Computed values

At the HSE06 level, HfRh4 in I4/m shows a calculated electronic band gap of 0.0 eV.
At the HSE06 level, orthorhombic CaLiAs in Pnma, orthorhombic shows a calculated electronic band gap of 1.8 eV.
At the r2SCAN level, Tm2Ni2Al in Immm shows an Al rms displacement from equilibrium along a, ⟨u_a²⟩^(1/2), at 298 K of 0.076 Å, an rms displacement u_rms of Al along [010] at T = 298 K of 0.078 Å and an rms displacement of Al along c at 298 K of 0.093 Å.
According to HSE06 with spin-orbit coupling where it matters, at 300 K, rhombohedral boron subphosphide (B6P) in R-3m, rhombohedral has a hole density-of-states effective mass (HSE06) of 0.64 m_0.
According to HSE06, trigonal CrPbIO6 in P312, trigonal has a calculated electronic band gap of 3.4 eV.
According to r2SCAN, Al on Hf's site next to S on O's site in monoclinic HfO2 in P21/c (remark: the host may rearrange around Al_Hf–S_O(+5); Al_Hf–S_O(+5) may not be converged; a level of Al_Hf–S_O may be missing) has a metastable E(+5/+4) - E_VBM of 0.55 eV.
According to r2SCAN, trigonal ZnIrCsH6 in P312, trigonal has a volume per atom of 14 Å³/atom.
According to r2SCAN, orthorhombic Zn2Pd5As in Pbam, orthorhombic has a first-neighbor distance r(Pd–As) of 2.48 Å and a first-neighbor distance r(Pd–Zn) of 2.56 Å.
At the LDA level, cubic B4SbAs3 in P-43m, cubic shows a compression modulus of 136 GPa.
At the r2SCAN+rVV10 level, Al–Hf–O–N glass (20.8 at.% Al, 20.8 at.% Hf, 29.2 at.% O and 29.2 at.% N) (remark: a learned potential made the glass) shows a mean Born effective charge of aluminum of 2.77 e, a mean Born effective charge of hafnium of 4.55 e, a mean Born effective charge of nitrogen of -2.86 e and a mean Born effective charge of oxygen of -2.40 e.
At the HSEsol level, trigonal PtHfSe3Te in P3m1, trigonal (+0.75% equibiaxial strain in (0001)) shows a calculated electronic band gap of 0.3 eV.
At the r2SCAN with HSE06 band edges level, interstitial Ge in MgGeN2 in I-42d (in equilibrium with the phases into which the crystal would decompose) (remark: further charges may be stable) shows a formation energy for EF in the middle of the band gap of 6.29 eV.
According to r2SCAN+rVV10 with HSE06 band edges, the cubic Y2O3(110)/rhombohedral NaInS2(10-11) heterojunction has a valence band lineup (film measured from the substrate) of -0.432 eV and a conduction band lineup (film measured from the substrate) of 2.44 eV.
According to r2SCAN, CuAu-ordered copper indium disulfide in P-4m2, tetragonal has a 1D u_rms(Cu) at 0 K of 0.055 Å, a 1D u_rms(In) at 0 K of 0.041 Å and a 1D u_rms(S) at 0 K of 0.051 Å.
At the r2SCAN+DMFT at 600 K level, monoclinic Mo2Cu3O9 in P2_1/m, monoclinic (double counting: following, bands: r2scan, kelvin: 600) shows a smaller of the magnetic-ion shares of the valence and conduction band edge states in DMFT, taken as 0 when no gap exists or a wide band sets it of 53 %.
According to revTPSS, rhombohedral Al9Y2Sr in R-3m, rhombohedral has an electronic density of states near the Fermi level (within about 0.4 eV) of 0.460 states/eV per atom.
At the r2SCAN level, orthorhombic Zr4ON3 in Cmmm, orthorhombic shows a density of 7.26 g cm⁻³, a formation energy ΔEcp relative to the most competing phases of 77 meV per atom, an E_coh of 7.10 eV per atom and an electronic density of states at the Fermi level N(EF) of 0.33 per eV per atom.
At the r2SCAN level, PbZrO3 in R-3 shows a modulus of rigidity of 23 GPa and a modulus of elasticity of 57 GPa.
At the r2SCAN level, triclinic TiFeTlS3 in P-1, triclinic shows a splitting between the top valence band and the next same-spin band of 0.10 eV.
According to r2SCAN, Ca2LaPt3 in Cmmm has a spectral reflectance R(λ) at 450 nm of 47 %, a spectral reflectance R(λ) at 550 nm of 59 %, a spectral reflectance R(λ) at 633 nm of 60 % and a spectral reflectance R(λ) at 650 nm of 60 %.
At the r2SCAN+rVV10 with HSE06 band edges level, F incorporated on the Se sublattice (FSe) in rhombohedral ScSbSe3 in R3m, rhombohedral (Wyck. 3a, frac. coords. 0 0 0.38, most defect-favoring growth limit) shows a formation energy at the VBM for charge state +1 of 0.66 eV and a formation energy at the VBM for charge state -1 of 2.16 eV.
At the r2SCAN level, tetragonal TcCs3H8 in I-42m, tetragonal shows a CBM effective mass of 0.93 m_0.
At the r2SCAN level, monoclinic CuY2S4 in P2_1/m, monoclinic shows a first-neighbor distance r(Cu–S) of 2.24 Å and a first-neighbor distance r(Y–S) of 2.70 Å.
According to r2SCAN, InSbO4 in P21/c (at 300 K) has a κ_lat of 21 W m-1 K-1, a phonon thermal conductivity of the isotopically pure crystal of 22 W m-1 K-1, a lattice thermal conductivity at a crystallite size of 100 nm of 12 W m-1 K-1, a phonon thermal diffusivity of 8.5 mm²/s, an isochoric heat capacity per unit volume of 2.53 MJ/(m³ K) and a heat-capacity-weighted anharmonic phonon linewidth as a percentage of frequency of 0.93.